DFT results

- C₁₀H₉BrClNO₂ (P2₁, #4): r2SCAN+rVV10 elastic stiffness C11 26.0 GPa, elastic stiffness C12 9.2 GPa, elastic stiffness C13 12.6 GPa, elastic stiffness C22 23.4 GPa, elastic stiffness C23 11.6 GPa, elastic stiffness C33 28.5 GPa
- Ti2MoZn (Fm-3m): r²SCAN imaginary part of the dielectric constant due to interband transitions at 0.5 eV 33, imaginary part of the dielectric constant due to interband transitions at 0.75 eV 24, imaginary part of the dielectric constant due to interband transitions at 1 eV 40, imaginary part of the dielectric constant due to interband transitions at 1.25 eV 59, imaginary part of the dielectric constant due to interband transitions at 1.5 eV 46, imaginary part of the dielectric constant due to interband transitions at 2 eV 20
- Ga2SnTe (I-42d), holes: HSE06 + SOC maximum power factor divided by relaxation time at 300 K with a Seebeck coefficient magnitude of at least 100 μV/K 4.6 ×10¹⁰ W/(m K² s), maximum power factor divided by relaxation time at 600 K with a Seebeck coefficient magnitude of at least 100 μV/K 17 ×10¹⁰ W/(m K² s), maximum power factor divided by relaxation time at 900 K with a Seebeck coefficient magnitude of at least 100 μV/K 40 ×10¹⁰ W/(m K² s)
- Mg₂ZnRuO₆ (R3, #146), temp. 600 K: r²SCAN lattice thermal conductivity 1.7 W/(m K), lattice thermal conductivity κ_pure of isotopically pure material 1.7 W/(m K), lattice thermal conductivity of a polycrystal with 100 nm grains 1.6 W/(m K), lattice component of thermal diffusivity 0.46 mm²/s, ρc_v 3.71 MJ/(m³ K), anharmonic phonon line width in % of frequency (heat-capacity-weighted average) 6.8